CaGeTe2 [Pm] by the RPA on formation and cohesion (on r2SCAN's orbitals) → E<sub>coh</sub> (RPA) 3.37 eV per atom, RPA energy of formation ΔE<sub>f</sub> -0.90 eV per atom